First-principles data

## CdSnGeO5 (space group C2/c)
SevenNet-l3i5 (machine-learned potential) results
conventional cell volume: 430.1 Å³
number of formula units Z: 4
volume per atom: 13.44 Å³